Computed values

crystal; space group; functional; L* value; a* value; CIELAB b*; C*ab
Hf3PdPt2In2Al; Amm2, no. 38; r²SCAN; 79; -2; 1; 2